{"compound": "FeMo2O4", "space_group": "Cmcm", "method": "r²SCAN+U", "cell volume [Å³]": 313.9, "number of atoms in the cell": 28, "volume per atom [Å³]": 11.21}